Formula; Symmetry; System; expt.; Method; Remark; Result
skutterudite iridium triarsenide; -; -; density 9.12 g/cm³ (skutterudite, 298 K, X-ray density); r2SCAN; -; "energy above hull 0.0 meV/atom; cohesive energy 4.43 eV/atom; density 8.97 g/cm³; formation energy with spin-orbit coupling -0.488 eV/atom"
Li7CrN4; P42/nmc, No. 137; -; -; r2SCAN; -; mean spins with what they induce (Cr) 1 μB
MnAl2O4 spinel; Fd-3m; -; ordered moment 3.91 μB (cubic, for Mn, 4.2 K); LDA; -; spin moment of Mn 3.73 μB
Pd7ZnBi2As2; C2/m, No. 12; -; -; r2SCAN; -; "colour CIELAB (L*) 85; colour CIELAB (a*) 2; colour CIELAB (b*) 3; colour CIELAB (C*) 4"
(11-20) SrCoAsO6 surface; P312, No. 149; 9.7 Å thick; -; HSE06; -; surface energy 0.60 J/m2
Hf6RhAl2; P-62m; -; -; r2SCAN; -; "unscreened plasma energy of free electrons 3.70 eV; least unscreened plasma energy over polarisations 2.17 eV; lowest plasmon 16.14 eV; sunlight absorbed by an opaque piece 44 %; daylight through a 10 nm film 23 %; width of hyperbolic range 0.00 eV"
HfMnAs2; P-6m2; -; -; r2SCAN; -; band centre from the Fermi level (filled shells, As 4p) -3.89 eV
chalcopyrite-type zinc silicon diphosphide; -; -; formation enthalpy -123.9 kJ/mol; PBE; -; formation energy -0.34 eV/atom
Ga4Al3N5P2; Cm, No. 8; mercury substitutional on gallium (Hg_Ga) (site 3 of 4), 1/8 substitution; -; mBEEF; doubtful: it includes the strain energy of another functional's geometry; substitution energy 3.59 eV
CuInSiS4; I-4, No. 82; phosphorus substitutional on silicon (P_Si), optimal growth conditions for forming the defect; -; r2SCAN with HSE06 band edges; further charges may be stable; "formation energy with Fermi level at valence band top (charge +1) -0.69 eV; formation energy with Fermi level at valence band top (charge 0) 1.55 eV; formation energy with Fermi level at valence band top (charge -1) 3.60 eV"
KCaAcCl6; P-31c, No. 163; -; -; r2SCAN+rVV10; -; formation energy -2.68 eV/atom
substitutional Tl on Ge or Si sites at the Si0.5Ge0.5/Si(111) interface; -; incorporated dose: 1.95x10^14 at/cm2; -; r2SCAN; the alloy is an ordered stand-in; "segregation energy (from the interior of Si) -0.20 eV; segregation energy (from the interior of Si0.5Ge0.5) 0.04 eV; partition energy (inside Si0.5Ge0.5 less inside Si) -0.23 eV"
La5Sn3N; P63/mcm, No. 193; -; -; HSE06; -; theoretical band gap with spin-orbit coupling 0.00 eV
Sr5As2OS; P4/mmm, No. 123; -; -; r2SCAN+rVV10; -; theoretical band gap 1.44 eV
ZrCuSn; Pnma, No. 62; -; -; r2SCAN; -; volume 18.6 Å³/atom
YScSe3; C2/m, No. 12; -; -; HSE06; -; "theoretical least direct gap 2.20 eV; theoretical band gap with spin-orbit coupling 1.35 eV"